With r2SCAN+rVV10 with HSE06 band edges, we obtain for the point defect V_Si in SbSiTe3 in R-3, rhombohedral (in the growth regime where the defect forms most readily) a formation energy with Fermi level at valence band top (charge -4) of 2.21 eV.
Calculations on the point defect Cl_S in HfS3 (hafnium trisulphide) in Cmcm, orthorhombic (4c site at fractional coordinates (0, 0.72, 0.25), growth optimized for forming this defect) with r2SCAN+rVV10 with HSE06 band edges yield a formation energy with Fermi level at valence band top (charge +1) of -0.10 eV, a formation energy with Fermi level at valence band top (charge 0) of 1.52 eV, a formation energy with Fermi level at valence band top (charge -1) of 2.52 eV, a formation energy with Fermi level at valence band top (charge -2) of 4.58 eV and a formation energy with Fermi level at valence band top (charge -3) of 6.00 eV.
Calculations on the point defect N_Se in Be5Te3Se2 in I-4m2, tetragonal (in the growth regime where the defect forms most readily) with r2SCAN with HSE06 band edges yield a formation energy with Fermi level at valence band top (charge 0) of 2.61 eV and a formation energy with Fermi level at valence band top (charge -1) of 2.72 eV.
Calculations on the point defect V_B in Ca3BN3 in P4/mmm, tetragonal (in the growth regime where the defect forms most readily) with r2SCAN with HSE06 band edges yield a formation energy with Fermi level at valence band top (charge 0) of 2.30 eV, a formation energy with Fermi level at valence band top (charge -2) of 3.78 eV and a formation energy with Fermi level at valence band top (charge -3) of 4.95 eV.
With r2SCAN+rVV10 with HSE06 band edges, we obtain for the point defect Sb_Se in CsTeSe3 in P2_1/c, monoclinic (4e site at (0.45, 0.2, 0.58), most favorable growth conditions for the defect) a formation energy with Fermi level at valence band top (charge +1) of 1.23 eV, a formation energy with Fermi level at valence band top (charge 0) of 1.27 eV and a formation energy with Fermi level at valence band top (charge -1) of 1.53 eV.
Calculations on the point defect Sr_Ag in AgCd2GaS4 in I-42m, tetragonal (in the growth regime where the defect forms most readily) with r2SCAN with HSE06 band edges yield a formation energy with Fermi level at valence band top (charge +1) of 0.01 eV and a formation energy with Fermi level at valence band top (charge 0) of 2.08 eV.
Calculations on the point defect Ga_i in luzonite-type Ga3AlAs4 (in the growth regime where the defect forms most readily) with r2SCAN with HSE06 band edges (remark: further charges may be stable) yield a formation energy with Fermi level at valence band top (charge +2) of 1.79 eV and a formation energy with Fermi level at valence band top (charge +1) of 1.82 eV.
Calculations on Li on Ca's site in Ca3InP3 in Pnma (site 4c at 0.27 0.25 0.29, in the growth that favours it most) with r2SCAN with HSE06 band edges (remark: further charges may be stable) yield a formation energy with Fermi level at valence band top (charge 0) of 1.17 eV and a formation energy with Fermi level at valence band top (charge -1) of 1.30 eV.
Calculations on Ga on Be's site in SrBe2N2 in I4/mcm (in the growth that favours it most) with r2SCAN with HSE06 band edges yield a formation energy with Fermi level at valence band top (charge +1) of -0.29 eV and a formation energy with Fermi level at valence band top (charge -1) of 4.94 eV.
With r2SCAN with HSE06 band edges, we obtain for the point defect H_i in La2YRhO6 in P2_1/c, monoclinic (in the growth regime where the defect forms most readily) (remark: further charges may be stable) a formation energy with Fermi level at valence band top (charge +1) of 0.01 eV, a formation energy with Fermi level at valence band top (charge 0) of 2.34 eV and a formation energy with Fermi level at valence band top (charge -1) of 4.55 eV.
With r2SCAN with HSE06 band edges, we obtain for the point defect As_P in HgP2 in P4_32_12, tetragonal (Wyckoff position 8b at (0.02, 0.02, 0.63), most favourable chemical potential limit for the defect) a formation energy with Fermi level at valence band top (charge +2) of 0.44 eV and a formation energy with Fermi level at valence band top (charge 0) of 0.16 eV.
With r2SCAN+rVV10 with HSE06 band edges, we obtain for N on Se's site in SbSe2 in C2/m (site 4i at 0.35 0 0.4, in the growth that favours it most) (remark: further charges may be stable) a formation energy with Fermi level at valence band top (charge -1) of 3.50 eV.
With r2SCAN with HSE06 band edges, we obtain for the point defect Tm_Mg in calcium titanate-type magnesium aluminium oxide (in the growth regime where the defect forms most readily) (remark: further charges may be stable) a formation energy with Fermi level at valence band top (charge +1) of -3.55 eV and a formation energy with Fermi level at valence band top (charge 0) of 3.21 eV.
Calculations on the point defect C_Sn in Nb2NiRuSn2 in I-42d, tetragonal (in the growth regime where the defect forms most readily) with r2SCAN with HSE06 band edges yield a formation energy with Fermi level at valence band top (charge +4) of 4.22 eV, a formation energy with Fermi level at valence band top (charge +3) of 4.48 eV, a formation energy with Fermi level at valence band top (charge +1) of 5.35 eV and a formation energy with Fermi level at valence band top (charge 0) of 5.43 eV.
With r2SCAN with HSE06 band edges, we obtain for the point defect H_i in Na2PdP2O7 in C2/c, monoclinic (in the growth regime where the defect forms most readily) a formation energy with Fermi level at valence band top (charge +1) of -0.44 eV, a formation energy with Fermi level at valence band top (charge 0) of 1.94 eV and a formation energy with Fermi level at valence band top (charge -1) of 4.68 eV.
Calculations on the point defect O_As in In4As3P in P-43m, cubic (in the growth regime where the defect forms most readily) with r2SCAN+rVV10 with HSE06 band edges yield a formation energy with Fermi level at valence band top (charge +1) of 1.15 eV, a formation energy with Fermi level at valence band top (charge 0) of 1.80 eV and a formation energy with Fermi level at valence band top (charge -1) of 3.04 eV.
With r2SCAN with HSE06 band edges, we obtain for F on O's site in Ca3(BO3)2 in R-3c (in the growth that favours it most) (remark: further charges may be stable) a formation energy with Fermi level at valence band top (charge +1) of -2.43 eV, a formation energy with Fermi level at valence band top (charge 0) of 2.51 eV and a formation energy with Fermi level at valence band top (charge -1) of 6.54 eV.
Calculations on the point defect C_N in Mg2ZnN2 in I4/mmm, tetragonal (chemical potential limit: equilibrium with host decomposition phases) with r2SCAN with HSE06 band edges yield a formation energy with Fermi level at valence band top (charge +3) of 2.35 eV, a formation energy with Fermi level at valence band top (charge +2) of 2.66 eV, a formation energy with Fermi level at valence band top (charge 0) of 4.13 eV and a formation energy with Fermi level at valence band top (charge -1) of 5.25 eV.
Calculations on the point defect S_F in L-antimony(III) oxide fluoride (in the growth regime where the defect forms most readily) with r2SCAN+rVV10 with HSE06 band edges (remark: further charges may be stable) yield a formation energy with Fermi level at valence band top (charge +1) of 0.70 eV, a formation energy with Fermi level at valence band top (charge 0) of 1.29 eV and a formation energy with Fermi level at valence band top (charge -1) of 2.56 eV.
With r2SCAN with HSE06 band edges, we obtain for the point defect Ag_Cu in Ag2CuAsO4 in P1, triclinic (in the growth regime where the defect forms most readily) a formation energy with Fermi level at valence band top (charge 0) of -0.07 eV.
Calculations on the point defect H_i in YCuSe2 in P2/m, monoclinic (in the growth regime where the defect forms most readily) with r2SCAN with HSE06 band edges (remark: further charges may be stable) yield a formation energy with Fermi level at valence band top (charge +1) of 1.13 eV, a formation energy with Fermi level at valence band top (charge 0) of 2.04 eV and a formation energy with Fermi level at valence band top (charge -1) of 2.81 eV.
With r2SCAN+rVV10 with HSE06 band edges, we obtain for interstitial H in GaGeTe in R-3m (in the growth that favours it most) a formation energy with Fermi level at valence band top (charge +1) of 1.72 eV and a formation energy with Fermi level at valence band top (charge -1) of 2.06 eV.
With r2SCAN+rVV10 with HSE06 band edges, we obtain for the point defect N_S in InSbS3 in Pnma, orthorhombic (4c site at fractional coordinates (0.31, 0.25, 0.21), growth optimized for forming this defect) a formation energy with Fermi level at valence band top (charge +3) of 0.55 eV, a formation energy with Fermi level at valence band top (charge +2) of 1.71 eV, a formation energy with Fermi level at valence band top (charge +1) of 2.31 eV, a formation energy with Fermi level at valence band top (charge 0) of 3.07 eV and a formation energy with Fermi level at valence band top (charge -1) of 3.49 eV.
Calculations on the point defect H_i in CuAuSe4 in P2_1/m, monoclinic (in the growth regime where the defect forms most readily) with r2SCAN with HSE06 band edges yield a formation energy with Fermi level at valence band top (charge +1) of 0.83 eV, a formation energy with Fermi level at valence band top (charge 0) of 1.29 eV and a formation energy with Fermi level at valence band top (charge -1) of 2.34 eV.